First-principles data

r²SCAN+rVV10 predicts that Tl2NbO3F in I4mm has a number of electrons in occupied 6s states per Tl atom of 1.8, an occupied Tl 6s band center relative to the valence band maximum of -2.87 eV, a number of electrons in occupied 6p states per Tl atom of 0.6, an occupied Tl 6p band center relative to the valence band maximum of -3.37 eV, a number of electrons in occupied 4d states per Nb atom of 2.5 and an occupied Nb 4d band center relative to the valence band maximum of -3.96 eV.
r2SCAN gives BaCa4Pd5 in P4/mmm an unscreened free-carrier plasma energy ħω_p of 3.28 eV, a position of the lowest plasmon resonance of 9.36 eV, a −ε′/ε″ (633 nm) of 0.98, an α_s (opaque sample) of 36 %, a luminous transmittance T_lum for a 10 nm thin film of 42 % and a width of the photon-energy range with hyperbolic dispersion of 0.00 eV.
r2SCAN predicts that MgSiTeO6 in P-31c (at 600 K) has a 100 × F_cubic/F_harmonic at classical thermal displacements of 15, a % of heat-carrying phonon scattering from 4ph processes of 7 and a percent of lattice heat conduction due to interband phonon tunneling of 6.
r2SCAN gives TlV2Cl6 in C2/m a T_C of 94 K, a mean-field estimate of the ordering temperature of 163 K and a Weiss constant θ of 163 K.
r²SCAN+U+rVV10 predicts that Fe2IrBr8 in Cm has a shortest Fe–Br distance of 2.30 Å and a shortest Ir–Br distance of 2.48 Å.
r2SCAN gives YSc6Mg in P-6m2 an interband part of Im ε(ω) at a photon energy of 3 eV of 8.7 and an interband part of Im ε(ω) at a photon energy of 5 eV of 4.0.
r²SCAN shifted to the HSE06 gap predicts that NaCeP2S6 in P-1 has a photon energy hν at the 1 per micron onset of direct absorption of 3.63 eV, a calculated onset energy in excess of the band gap E_g of 0.04 eV, a photon energy hν at the 10 per micron onset of direct absorption of 5.63 eV, a direct absorption coefficient at 589 nm of 0.00 per μm and an ideal solar cell efficiency η (thickness L = 0.5 μm, direct absorption) of 0.3 %.
r2SCAN predicts that TiMnSi2 in Immm has a number of electrons in occupied 3d states per Ti atom of 3.0, a centroid of the occupied Ti 3d PDOS (E_F = 0) of -2.20 eV, a number of electrons in occupied 3d states per Mn atom of 6.1, a centroid of the occupied Mn 3d PDOS (E_F = 0) of -2.20 eV, a number of electrons in occupied 3p states per Si atom of 2.9 and a centroid of the occupied Si 3p PDOS (E_F = 0) of -4.12 eV.